Calculations on calcium oxyapatite (Ca$_{10}$O$_{25}$P$_6$) with DFT (r2SCAN) yield an electrons per atom (filled shells, P 3p) of 1.0, a band centre from the valence band top (filled shells, P 3p) of -6.11 eV, an electrons per atom (filled shells, O 2p) of 5.2 and a band centre from the valence band top (filled shells, O 2p) of -3.71 eV.

With r2SCAN + SOC, we obtain for Cd$_4$Te$_2$SeS (I$\bar{4}$2m) (remark: The undoped crystal's own electrons and holes change the coefficient by 10 μV/K or more up to 10¹⁸ per cm³ at 900 K, and the second set's often at heavier doping and lower temperature too. Those values hang on the gap, and on giving electrons and holes the same relaxation time. r2SCAN usually makes a gap too narrow. HSE06 gives these bands a gap of 1.16 eV) a undoped Seebeck coefficient (600 K) of -477 μV/K and a undoped Seebeck coefficient (900 K) of -324 μV/K.

Calculations on the (11$\bar{2}$0) surface of CoSrSeO$_6$ (P312) (7.3 Å film) with HISS (remark: doubtful: this k-mesh is coarse for a metal) yield a surface electron affinity of 4.93 eV.

With DFT (r2SCAN), we obtain for Mn$_2$YBC (Cm) a formation energy of -0.34 eV/atom.

Calculations on Ba$_3$SeTe$_2$ (Immm) with DFT-PBEsol yield a transverse speed of sound in a polycrystal of 1.919 km/s and an elastic Debye temperature of 186.5 K.

Calculations on the potassium lithium cerium oxide KLiCeO$_3$ (P2$_1$/m) with DFT (r2SCAN) yield a formation energy of -2.71 eV/atom.

With DFT (r2SCAN), we obtain for Pd6Au2BP (R-3) an elastic constant (C11) of 215 GPa, an elastic constant (C12) of 151 GPa, an elastic constant (C13) of 144 GPa, an elastic constant (C33) of 189 GPa, an elastic constant (C44) of 65.1 GPa and an elastic constant (C14) of 7.0 GPa.

Calculations on Sr$_3$Mn$_2$CmO$_8$ (Amm2) with r2SCAN+U yield a states at Fermi level with spin-orbit coupling of 0.05 per eV per atom.

Calculations on Na3Mn2USe6 (C2/m) with DFT (r2SCAN) yield an electron density of states mass of 1.9 m_e, an effective density of conduction states at 300 K of 6.8e+19 per cm³, a distance to the next conduction band of its spin of 0.13 eV, a distance to the conduction bottom of the other spin of 0.64 eV, a hole mass of 0.92 m_e and a hole density of states mass of 1.4 m_e.

Calculations on intermetallic Y$_2$IrGa (P2$_1$/m) with DFT (r2SCAN) yield a phonon-limited resistivity at 300 K of 71.0 μΩ cm.

Calculations on SrAc2H8 (Immm) with DFT (r2SCAN) yield a mean Bader charge (Sr) of 1.52 e, a mean Bader charge (Ac) of 2.00 e and a mean Bader charge (H) of -0.69 e.

With r2SCAN+U, we obtain for KMnF$_4$ (potassium tetrafluoromanganate(III)) (P2$_1$/c) a rms displacement along one axis at 298 K (K) of 0.134 Å, a rms displacement along one axis at 298 K (Mn) of 0.090 Å and a rms displacement along one axis at 298 K (F) of 0.133 Å.